Calculated properties

crystal  space group  theory  result
K3GdAs2S8  C2/c  r²SCAN+rVV10  spontaneous magnetization 0.22 T
Pb7Fe7F34  P-1  r²SCAN+U  spontaneous magnetization 0.10 T
LiEuO2  Pnma  r²SCAN  spontaneous magnetization 1.33 T
Na3MoBr8  C222  r²SCAN+U+rVV10  spontaneous magnetization 0.033 T; spin polarization of the density of states at the Fermi level 96 %
Rb2BaZn3F12  R-3m  r²SCAN  spontaneous magnetization 0.083 T; spin polarization of the density of states at the Fermi level -100 %
La3PuO7  Cmcm  r²SCAN+U  spontaneous magnetization 0.20 T
MgPuBr4  P2/m  r²SCAN+rVV10  spontaneous magnetization 0.39 T
Cs3CoCl7  P21/c  r²SCAN+U+rVV10  spontaneous magnetization 0.035 T
FeCu3  P-6m2  r²SCAN  spontaneous magnetization 0.72 T; spin polarization of the density of states at the Fermi level -28 %
TiMnAu4  P4/mmm  r²SCAN  spontaneous magnetization 0.38 T; spin polarization of the density of states at the Fermi level -2 %
MoFeRhPt  I-4m2  r²SCAN  spontaneous magnetization 0.51 T; spin polarization of the density of states at the Fermi level -29 %
Ti2CoAl3  P63/mmc  r²SCAN  spontaneous magnetization 0.36 T; spin polarization of the density of states at the Fermi level 8 %
Rb2NaPuBr6  P21/c  r²SCAN+rVV10  spontaneous magnetization 0.17 T
TlCuPuSe3  Cmcm  r²SCAN+rVV10  spontaneous magnetization 0.30 T
C18H18CoN4O6  P-1  r²SCAN+rVV10  spontaneous magnetization 0.080 T
VO2  I4/m  r²SCAN+U  spontaneous magnetization 0.32 T
Sc8Ni2In  C2/m  r²SCAN  spontaneous magnetization 0.15 T; spin polarization of the density of states at the Fermi level 49 %
TiIn2  P4/mmm  r²SCAN  spontaneous magnetization 0.22 T; spin polarization of the density of states at the Fermi level -6 %
Li2Ba2TcO6  R-3m  r²SCAN  spontaneous magnetization 0.081 T; spin polarization of the density of states at the Fermi level 100 %
Sr3CaAu  Cm  r²SCAN  spontaneous magnetization 0.011 T; spin polarization of the density of states at the Fermi level -2 %
Mn13Cr3O32  C2/m  r²SCAN+U  spontaneous magnetization 0.99 T
C4H4CuO6  P21212  r²SCAN+rVV10  spontaneous magnetization 0.091 T
LaPuZn2As2O2  P4mm  r²SCAN  spontaneous magnetization 0.39 T
Y3NiAg  C2/m  r²SCAN  spontaneous magnetization 0.059 T; spin polarization of the density of states at the Fermi level 13 %
CuMg2F6  Cmce  r²SCAN+U  spontaneous magnetization 0.12 T
HfZrAu4  P4/mmm  r²SCAN  spontaneous magnetization 0.019 T; spin polarization of the density of states at the Fermi level 1 %
TlMgPuCl6  P-31c  r²SCAN+U  spontaneous magnetization 0.21 T
TlMnVCl6  C2  r²SCAN+U+rVV10  spontaneous magnetization 0.33 T
Gd11Ni4In9  Cmmm  r²SCAN  spontaneous magnetization 0.46 T; spin polarization of the density of states at the Fermi level 14 %
Y12Ni6Ge  Im-3  r²SCAN  spontaneous magnetization 0.040 T; spin polarization of the density of states at the Fermi level -11 %
Sc4NiAl  F-43m  r²SCAN  spontaneous magnetization 0.070 T; spin polarization of the density of states at the Fermi level 6 %
Tl3Pb2CrSe6  C2/m  r²SCAN+rVV10  spontaneous magnetization 0.070 T; spin polarization of the density of states at the Fermi level 31 %